DFT results

Compound, Space group, Functional, r2SCAN+U-derived photon energy of Mn(II) emission [eV]
YCuMg3S5, C2/m, "r2SCAN+U, scaled to measurement", 1.82
orthorhombic Ca5Ga6O14, Cmc21, "r2SCAN+U, scaled to measurement", 1.94